DFT results

crystal & symmetry & system & method & result \\
\hline
orthorhombic GdNpSe$_{4}$ & No. 44 & 155Gd Mössbauer spectroscopy & r²SCAN+rVV10 & gadolinium isomer shift δ$_{IS}$ (rel. to source in SmPd$_{3}$ matrix) 0.58 mm/s \\
tetragonal GdIr$_{4}$B$_{4}$ & No. 86 & 155Gd Mössbauer spectroscopy & DFT (r2SCAN) & gadolinium isomer shift δ$_{IS}$ (rel. to source in SmPd$_{3}$ matrix) 0.62 mm/s; e²qQ for Gd 5.72 mm/s; electric field gradient (EFG) V$_{zz}$ at gadolinium nuclei 13.0 ×10²¹ V/m²; EFG asymmetry parameter η at the Gd site 0.00 \\
GdVOSe2 & C2/m & 155Gd Mössbauer spectrum & DFT (r2SCAN) & gadolinium isomer shift δ$_{IS}$ (rel. to source in SmPd$_{3}$ matrix) 0.60 mm/s; e²qQ for Gd 7.86 mm/s; electric field gradient (EFG) V$_{zz}$ at gadolinium nuclei 17.9 ×10²¹ V/m²; EFG asymmetry parameter η at the Gd site 0.35 \\